Simulation summary

AlLuBr₆ [#5] was studied in HSE06+D3, where its mean interatomic distance between bromine and its 2 nearest neighbouring atoms equals 2.630 Å.